With vdW-DF-cx, we obtain for tetragonal intermetallic CaLaZn (space group I4mm, no. 107) a θD from elastic constants of 243.3 K.

With DFT-PBEsol, we obtain for monoclinic lanthanum aluminum telluride LaAlTe₂ (space group Pm, no. 6) a θD from elastic constants of 258.5 K.

With PET-OMat-S (machine-learned potential), we obtain for Ga3Al2N3SbAs (space group Cm) a θD from elastic constants of 406.2 K.

With DFT-r2SCAN, we obtain for monoclinic hafnium zirconium tungsten carbide HfZrW₂C₄ (space group P2/m, no. 10) a θD from elastic constants of 610.4 K.

With DFT-HSE06, we obtain for MgY2Au (space group P4/mmm) a θD from elastic constants of 255.7 K.

With DFT-PBEsol, we obtain for MgZn2Te3 (space group Imm2) a θD from elastic constants of 206.4 K.

Calculations on YInCO (space group R-3m) with DFT-r2SCAN yield a θD from elastic constants of 467.0 K.

Calculations on tetragonal cesium rubidium lithium sulfide CsRbLi₂S₂ (space group P4mm, no. 99) with DFT-PBEsol yield a θD from elastic constants of 238.9 K.